We ran r²SCAN on Zr$_{3}$Co$_{6}$Si$_{5}$ in Pmmn, #59 and found that its mean Bader charge on zirconium atoms is 1.66 e, its mean Bader charge on cobalt atoms is -0.59 e and its mean Bader charge on silicon atoms is -0.30 e.